Calculated properties

formula	space group	functional	result
3R-Ta2CS2	R-3m	r2SCAN+rVV10	unit-cell volume (hexagonal axes) 239.2 Å³; number of atoms in the cell 15
Ni-Au compound Ni5Au	#123	r2SCAN+rVV10	cell volume 69.95 Å³; number of formula units Z 1; volume per atom 11.66 Å³
PbZnSSe	P4/mmm	r²SCAN	unit cell volume 92.40 Å³; number of formula units Z 1
Ba-Zn-In compound BaZnIn6	#123	r²SCAN	unit cell volume 221.3 Å³; number of formula units Z 1